Simulation summary

At the r2SCAN meta-GGA level, Li2SrOBr2 (Cmc2_1) shows a net magnetic moment of 0.00 μB/formula unit.
According to r2SCAN meta-GGA, YAlAs2 (P3m1) has a net magnetic moment of 0.00 μB/formula unit.
According to r2SCAN+rVV10, AuGeTe (P2_13) has a net magnetic moment of 0.00 μB/formula unit.
At the GGA-PBEsol level, CaCrO2 (P4/mmm) (remark: not the ground state) shows a net magnetic moment of 2.62 μB/formula unit.
At the r2SCAN+U level, Ba2Co3O8 (P-1) (remark: the magnetic order is undecided) shows a net magnetic moment of 3.00 μB/formula unit.
According to PBEsol+SOC, VRuCoNi (Pmmm) (remark: another spin order may be lower) has a net magnetic moment of 0.86 μB/formula unit.
At the r2SCAN meta-GGA level, full-Heusler TiMnRh2 shows a net magnetic moment of 4.93 μB/formula unit.
According to r2SCAN meta-GGA, Zn2NCl (Pna2_1) has a net magnetic moment of 0.00 μB/formula unit.
At the r2SCAN meta-GGA level, Ga4Zr3O12 (P4/nbm) shows a net magnetic moment of 0.00 μB/formula unit.
According to r2SCAN meta-GGA, Sc5Ir2O12 (C2/m) (remark: the magnetic order is undecided) has a net magnetic moment of 3.00 μB/formula unit.
According to EV93, Sr2UMnO6 (Fm-3m) has a net magnetic moment of 5.00 μB/formula unit.
At the r2SCAN+rVV10 level, Cs2TaBr6 (I4/mmm) shows a net magnetic moment of 0.00 μB/formula unit.
At the vdW-DF-cx level, Pt3Ni (P4/mmm) shows a net magnetic moment of 1.21 μB/formula unit.
At the r2SCAN+U+rVV10 level, Cs5FeO4 (P2_1/c) shows a net magnetic moment of 2.5 μB/formula unit.
At the r2SCAN meta-GGA level, Ba2HfTiO6 (P4mm) shows a net magnetic moment of 0.00 μB/formula unit.
According to PBE+U, Cs2MnFeF8 (P2_1/c) (remark: another spin order may be lower) has a net magnetic moment of 1.00 μB/formula unit.